formula, symmetry, system, method, remark, result
TbErAg2Se4, "Cmm2, orthorhombic", "silver-site strontium (Sr_Ag), in the growth environment that most promotes this defect", r2SCAN with HSE06 band edges, -, formation energy at the VBM for charge state +1 1.11 eV; formation energy at the VBM for charge state 0 2.92 eV
NdCuS2, "P2_1/c, monoclinic", "neodymium vacancy (V_Nd), in the growth environment that most promotes this defect", r2SCAN with HSE06 band edges, -, formation energy at the VBM for charge state +1 2.82 eV; formation energy at the VBM for charge state -1 3.16 eV; formation energy at the VBM for charge state -2 4.05 eV; formation energy at the VBM for charge state -3 4.39 eV
GaF3, R-3c, "S on F's site, in the growth that favours it most", r2SCAN with HSE06 band edges, further charges may be stable, formation energy at the VBM for charge state +3 -6.51 eV; formation energy at the VBM for charge state +2 -3.75 eV; formation energy at the VBM for charge state +1 -1.31 eV; formation energy at the VBM for charge state 0 2.40 eV; formation energy at the VBM for charge state -1 8.02 eV
sulvanite Cu3NbTe4, -, "copper vacancy (V_Cu), in the growth environment that most promotes this defect", r2SCAN+rVV10 with HSE06 band edges, -, formation energy at the VBM for charge state 0 1.19 eV; formation energy at the VBM for charge state -1 1.27 eV
K3P6N11, "P4_132, cubic", "copper interstitial (Cu_i), chemical potential limit: equilibrium with host decomposition phases", r2SCAN with HSE06 band edges, -, formation energy at the VBM for charge state +1 -0.49 eV; formation energy at the VBM for charge state 0 3.75 eV
Ba3SrZn2W2O12, R3m, "Ho on Sr's site, in the growth that favours it most", r2SCAN with HSE06 band edges, further charges may be stable, formation energy at the VBM for charge state +1 -1.49 eV; formation energy at the VBM for charge state 0 2.20 eV
ringwoodite (Mg2SiO4), -, "magnesium vacancy (V_Mg), in the growth environment that most promotes this defect", r2SCAN with HSE06 band edges, -, formation energy at the VBM for charge state +2 4.16 eV; formation energy at the VBM for charge state -1 5.29 eV; formation energy at the VBM for charge state -2 8.01 eV
wurtzite-derived Mg2SbN3, "Cmc2_1, orthorhombic", "antimony vacancy (V_Sb), chemical potential limit: equilibrium with host decomposition phases", r2SCAN with HSE06 band edges, -, formation energy at the VBM for charge state +3 0.47 eV; formation energy at the VBM for charge state +2 0.83 eV; formation energy at the VBM for charge state +1 1.66 eV; formation energy at the VBM for charge state 0 4.17 eV; formation energy at the VBM for charge state -1 6.17 eV
monoclinic HfO2, P21/c, "interstitial Mo, in the growth that favours it most", r2SCAN with HSE06 band edges, further charges may be stable, formation energy at the VBM for charge state 0 6.30 eV
weberite-type Y3TaO7, "C222_1, orthorhombic", "oxygen-site fluorine (F_O), 8c site (0.18, 0.37, 0.54), most favorable growth conditions for this defect", r2SCAN with HSE06 band edges, -, formation energy at the VBM for charge state +1 -3.27 eV; formation energy at the VBM for charge state 0 0.64 eV; formation energy at the VBM for charge state -1 4.61 eV
ordered ZnSe0.8S0.2, "R3m, rhombohedral", "sulfur vacancy (V_S), in the growth environment that most promotes this defect", r2SCAN with HSE06 band edges, further charges may be stable, formation energy at the VBM for charge state +2 -0.58 eV; formation energy at the VBM for charge state +1 1.14 eV; formation energy at the VBM for charge state 0 1.99 eV; formation energy at the VBM for charge state -1 4.35 eV; formation energy at the VBM for charge state -2 6.55 eV
Sr3O(CO4), "I4/mcm, tetragonal", "strontium-site barium (Ba_Sr), Wyckoff 4a (0, 0, 0.25), at the chemical potential limit that most favors the defect", r2SCAN with HSE06 band edges, further charges may be stable, formation energy at the VBM for charge state 0 0.45 eV; formation energy at the VBM for charge state -2 13.12 eV
MoSeS, P-3m1, "N on S's site, in the growth that favours it most", r2SCAN+rVV10 with HSE06 band edges, -, formation energy at the VBM for charge state 0 1.64 eV; formation energy at the VBM for charge state -1 1.94 eV
Ag2ScInO4, "P-3m1, trigonal", "scandium on the indium site (Sc_In), chemical potential limit: equilibrium with host decomposition phases", r2SCAN with HSE06 band edges, -, formation energy at the VBM for charge state 0 0.15 eV
AgMg2InS4, I-42m, "Co on Mg's site, in the growth that favours it most", r2SCAN with HSE06 band edges, -, formation energy at the VBM for charge state +2 -0.15 eV; formation energy at the VBM for charge state +1 -0.20 eV; formation energy at the VBM for charge state 0 0.17 eV; formation energy at the VBM for charge state -1 2.99 eV
CaMg2Bi2, "P-3m1, trigonal", "bismuth-site carbon (C_Bi), in the growth environment that most promotes this defect", r2SCAN+rVV10 with HSE06 band edges, -, formation energy at the VBM for charge state 0 2.61 eV; formation energy at the VBM for charge state -1 2.62 eV
Ca2Hf7O16, R-3, "interstitial H, in the growth that favours it most", r2SCAN with HSE06 band edges, further charges may be stable, formation energy at the VBM for charge state +1 -1.75 eV; formation energy at the VBM for charge state -1 5.04 eV
AgCu2PSe4, I-42m, "Ni on Cu's site, in the growth that favours it most", r2SCAN with HSE06 band edges, -, formation energy at the VBM for charge state +1 0.41 eV; formation energy at the VBM for charge state 0 0.91 eV; formation energy at the VBM for charge state -1 2.06 eV
SiO2, "Cc, monoclinic", "lithium interstitial (Li_i), in the growth environment that most promotes this defect", r2SCAN with HSE06 band edges, -, formation energy at the VBM for charge state 0 3.26 eV
ordered CdGe0.5Si0.5P2, "I-4, tetragonal", "germanium vacancy (V_Ge), in the growth environment that most promotes this defect", r2SCAN with HSE06 band edges, -, formation energy at the VBM for charge state -4 8.82 eV
beta-K2CO3, C2/c, "Ba on K's site, site 4e at 0 0.33 0.25, in the growth that favours it most", r2SCAN with HSE06 band edges, further charges may be stable, formation energy at the VBM for charge state +1 -3.08 eV; formation energy at the VBM for charge state -1 7.31 eV
β-PbO, Pbcm, "Co on Pb's site, in the growth that favours it most", r2SCAN+rVV10 with HSE06 band edges, further charges may be stable, formation energy at the VBM for charge state +3 -0.52 eV; formation energy at the VBM for charge state +2 -1.16 eV; formation energy at the VBM for charge state +1 -0.44 eV; formation energy at the VBM for charge state 0 1.18 eV; formation energy at the VBM for charge state -1 4.04 eV; formation energy at the VBM for charge state -2 7.65 eV
In2Se3, "Cc, monoclinic", "selenium-site oxygen (O_Se), Wyckoff 4a (0.14, 0.27, 0.9), at the chemical potential limit that most favors the defect", r2SCAN+rVV10 with HSE06 band edges, -, formation energy at the VBM for charge state 0 0.95 eV; formation energy at the VBM for charge state -1 3.06 eV
monoclinic WO3, "P2_1/c, monoclinic", "oxygen-site carbon (C_O), 4e site at (0.22, 0.04, 0.51), most favorable growth conditions for the defect", r2SCAN with HSE06 band edges, -, formation energy at the VBM for charge state +4 -7.46 eV
CaTiGeO5, C2/c, "O vacancy, site 4e at 0 0.07 0.25, in the growth that favours it most", r2SCAN with HSE06 band edges, "further charges may be stable; By its imaginary polar vibration the perfect crystal would distort at 0 K, and these numbers are for the undistorted form", formation energy at the VBM for charge state +2 -5.37 eV; formation energy at the VBM for charge state +1 -1.45 eV
walstromite (BaCa2Si3O9), -, "calcium vacancy (V_Ca), most favourable growth environment for this defect, position 2i, (x, y, z) = (0.27, 0.22, 0.49)", r2SCAN with HSE06 band edges, further charges may be stable, formation energy at the VBM for charge state +2 5.77 eV; formation energy at the VBM for charge state 0 5.26 eV; formation energy at the VBM for charge state -1 5.30 eV; formation energy at the VBM for charge state -2 7.44 eV
Cd4BeS5, I-4, "interstitial S, in the growth that favours it most", r2SCAN with HSE06 band edges, -, formation energy at the VBM for charge state +2 0.60 eV; formation energy at the VBM for charge state +1 1.04 eV; formation energy at the VBM for charge state 0 1.88 eV; formation energy at the VBM for charge state -2 7.16 eV
Sr2(CN2)Cl2, "C2/m, monoclinic", "chlorine vacancy (V_Cl), in the growth environment that most promotes this defect", r2SCAN with HSE06 band edges, -, formation energy at the VBM for charge state +1 -3.06 eV; formation energy at the VBM for charge state 0 0.63 eV; formation energy at the VBM for charge state -1 5.41 eV; formation energy at the VBM for charge state -2 11.11 eV
ordered Mg0.5Cd0.25Zn0.25O, "I-42m, tetragonal", "cadmium-site indium (In_Cd), in the growth environment that most promotes this defect", r2SCAN with HSE06 band edges, further charges may be stable, formation energy at the VBM for charge state +1 -2.28 eV; formation energy at the VBM for charge state 0 0.64 eV
BaSi7N10, "Pc, monoclinic", "barium vacancy (V_Ba), in the growth environment that most promotes this defect", r2SCAN with HSE06 band edges, further charges may be stable, formation energy at the VBM for charge state -1 6.48 eV; formation energy at the VBM for charge state -2 8.08 eV
Bi2Se2S, R3m, "Sm on Bi's site, site 3a at 0 0 0.2, in the growth that favours it most", r2SCAN+rVV10 with HSE06 band edges, -, formation energy at the VBM for charge state +2 0.88 eV; formation energy at the VBM for charge state 0 0.40 eV
In2O3, "Pbcn, orthorhombic", "lithium interstitial (Li_i), in the growth environment that most promotes this defect", r2SCAN with HSE06 band edges, -, formation energy at the VBM for charge state +1 -1.23 eV; formation energy at the VBM for charge state 0 1.23 eV